{"formula": "hexagonal Hf4CuN2S", "sg": "P-6m2", "xc": "PET-OMat-S (machine-learned potential)", "volume of the unit cell [Å³]": 117.5, "number of formula units Z": 1}
{"formula": "tetragonal LaAuSb2", "sg": "P4/nmm", "xc": "PBE+D3", "volume of the unit cell [Å³]": 202.8, "number of formula units Z": 2}
{"formula": "monoclinic AlGaSeS", "sg": "Pm", "xc": "PET-OMat-S+D3(BJ) (machine-learned potential)", "volume of the unit cell [Å³]": 184.3, "number of formula units Z": 2, "volume per atom [Å³]": 23.03}
{"formula": "monoclinic RbBa2IO6", "sg": "P2_1/m", "xc": "DFT-PBE", "volume of the unit cell [Å³]": 352.8, "number of formula units Z": 2}
{"formula": "tetragonal MgSnP2", "sg": "I-42d", "xc": "DFT-PBEsol", "volume of the unit cell [Å³]": 397.0, "number of atoms in the cell": 16}
{"formula": "tetragonal ScNi2Zn", "sg": "P4/mmm", "xc": "MACE-MPA-0 (machine-learned potential)", "volume of the unit cell [Å³]": 55.54, "number of formula units Z": 1}
{"formula": "Ba4Bi2Co4O13", "sg": "P1", "xc": "r2SCAN+U", "volume of the unit cell (23 atoms) [Å³]": 343.2}
{"formula": "monoclinic PdAuRe2N4", "sg": "Pm", "xc": "DFT-r2SCAN", "volume of the unit cell (Z = 1) [Å³]": 92.72}
{"formula": "orthorhombic Zr2CuGeSi3", "sg": "Cmcm", "xc": "DFT-r2SCAN", "volume of the unit cell [Å³]": 456.4, "number of atoms in the cell": 28}
{"formula": "orthorhombic PdSn4", "sg": "Ccce", "xc": "SevenNet-l3i5 (machine-learned potential)", "volume of the unit cell (20 atoms) [Å³]": 496.5}
{"formula": "rhombohedral Sr6La2Al5Ta3O24", "sg": "R-3m", "xc": "DFT-HSE06", "volume of the unit cell (hexagonal axes, Z = 3) [Å³]": 1385, "volume per atom [Å³]": 11.54}
{"formula": "trigonal BaSrCu2As2", "sg": "P-3m1", "xc": "DFT-HSE06", "volume of the unit cell (6 atoms) [Å³]": 143.5}
{"formula": "BaPtZnIn", "sg": "Cm", "xc": "DFT-HSE06", "volume of the unit cell [Å³]": 216.0, "number of atoms in the cell": 8}
{"formula": "Heusler LiNi2Ge", "sg": "Fm-3m", "xc": "DFT-r2SCAN", "volume of the unit cell [Å³]": 177.3, "number of atoms in the cell": 16, "volume per atom [Å³]": 11.08}
{"formula": "monoclinic Ga4NPAs2", "sg": "Cm", "xc": "GFN1-xTB (tight binding)", "volume of the unit cell (16 atoms) [Å³]": 327.9}
{"formula": "tetragonal TiW3", "sg": "P4/mmm", "xc": "DFT-PBEsol", "volume of the unit cell [Å³]": 62.18, "number of atoms in the cell": 4}
{"formula": "MoAg", "sg": "Pmma", "xc": "EAM (force field)", "volume of the unit cell [Å³]": 69.61, "number of atoms in the cell": 4}
{"formula": "tetragonal Nb3Al (triniobium aluminide)", "sg": "P4/mmm", "xc": "MACE-MPA-0 (machine-learned potential)", "volume of the unit cell [Å³]": 70.15, "number of formula units Z": 1, "volume per atom [Å³]": 17.54}
{"formula": "cubic K4AuCl3", "sg": "Pm-3m", "xc": "DFT-r2SCAN", "volume of the unit cell [Å³]": 261.6, "number of formula units Z": 1}
{"formula": "monoclinic SnSiO4", "sg": "C2/m", "xc": "MACE-MPA-0 (machine-learned potential)", "volume of the unit cell [Å³]": 495.5, "number of formula units Z": 4, "volume per atom [Å³]": 20.65}
{"formula": "B2PAs", "sg": "Pmc21", "xc": "DFT-PBEsol", "volume of the unit cell (8 atoms) [Å³]": 99.96}
{"formula": "Pb6SSe3Te2", "sg": "Pmm2", "xc": "DFT-PBEsol", "volume of the unit cell [Å³]": 355.4, "number of formula units Z": 1}
{"formula": "hexagonal CeUCl6", "sg": "P-6", "xc": "r2SCAN+U", "volume of the unit cell (8 atoms) [Å³]": 211.7}
{"formula": "orthorhombic TaW", "sg": "Imma", "xc": "DFT-PBE", "volume of the unit cell [Å³]": 136.7, "number of atoms in the cell": 8, "volume per atom [Å³]": 17.09}
{"formula": "rock-salt TlBr", "sg": "Fm-3m", "xc": "optB88-vdW", "volume of the unit cell (Z = 4) [Å³]": 304.4}
{"formula": "rhombohedral AlTe (aluminium monotelluride)", "sg": "R-3m", "xc": "r2SCAN+D4", "volume of the unit cell (hexagonal axes, 12 atoms) [Å³]": 379.7}
{"formula": "Hf3Si3P8", "sg": "Imm2", "xc": "DFT (LDA)", "volume of the unit cell [Å³]": 531.0, "number of formula units Z": 2, "volume per atom [Å³]": 18.96}
{"formula": "tetragonal Mg3BN3 (magnesium boronitride)", "sg": "P4/mmm", "xc": "MS1", "volume of the unit cell [Å³]": 74.88, "number of atoms in the cell": 7}
{"formula": "C40 tantalum disilicide", "xc": "PET-OMat-S (machine-learned potential)", "volume of the unit cell [Å³]": 132.3, "number of atoms in the cell": 9, "volume per atom [Å³]": 14.70}
{"formula": "monoclinic In2GaAlN2P2", "sg": "Pm", "xc": "PET-OMAD-S (machine-learned potential)", "volume of the unit cell [Å³]": 283.0, "number of atoms in the cell": 16, "volume per atom [Å³]": 17.69}
{"formula": "rhombohedral Mg2Zn2SnGe3O12", "sg": "R3", "xc": "DFT-PBE", "volume of the unit cell (hexagonal axes) [Å³]": 635.6, "number of formula units Z": 3, "volume per atom [Å³]": 10.59}
{"formula": "V2O5", "sg": "Pnma", "xc": "r2SCAN+rVV10", "volume of the unit cell [Å³]": 346.6, "number of atoms in the cell": 28}